Task: estimate the r2SCAN+rVV10 result for Rb2Cr2UTe6 [C2/m].
Answer: effective density of states in the valence band at 300 K 7e+19 cm^-3, energy separation to the next valence band of the same spin 0.13 eV and depth of the opposite-spin valence-band top below the VBM 0.10 eV

Task: estimate the r2SCAN+rVV10 result for Br8 Li2 Pa1 Rb1 [C2/m].
Answer: effective density of states in the valence band at 300 K 2e+20 cm^-3 and energy spacing of the two uppermost valence bands 0.10 eV

Q: What does r2SCAN+U+rVV10 give for Cl8 Cr1 Ge2 Tl1 [P-3]?
A: The effective density of states in the valence band at 300 K is 1.8e+20 cm^-3, the energy separation to the next valence band of the same spin is 0.21 eV and the depth of the opposite-spin valence-band top below the VBM is 0.17 eV.

Task: estimate the r2SCAN result for B4 Eu1 Ga3 O12 [C2].
Answer: effective density of states in the valence band at 300 K 7e+19 cm^-3, energy separation to the next valence band of the same spin 0.20 eV and depth of the opposite-spin valence-band top below the VBM 0.13 eV

Q: What does r2SCAN+U give for Bi1 O6 Ti1 U1 [P-31c]?
A: The effective density of states in the valence band at 300 K is 2e+21 cm^-3, the energy separation to the next valence band of the same spin is 0.00 eV and the depth of the opposite-spin valence-band top below the VBM is 0.41 eV.

Q: What does r2SCAN give for Cu2U3Se7 [P63]?
A: The effective density of states in the valence band at 300 K is 1.3e+19 cm^-3, the energy separation to the next valence band of the same spin is 0.06 eV and the depth of the opposite-spin valence-band top below the VBM is 0.04 eV.

Q: What does r2SCAN+rVV10 give for Rb3NiO2 [P42/mnm]?
A: The effective density of states in the valence band at 300 K is 6.4e+20 cm^-3, the energy separation to the next valence band of the same spin is 0.00 eV and the depth of the opposite-spin valence-band top below the VBM is 0.49 eV.

Q: What does r2SCAN+U give for O6 Pa1 V3 [R3]?
A: The effective density of states in the valence band at 300 K is 4.3e+20 cm^-3, the energy separation to the next valence band of the same spin is 0.00 eV and the depth of the opposite-spin valence-band top below the VBM is 0.05 eV.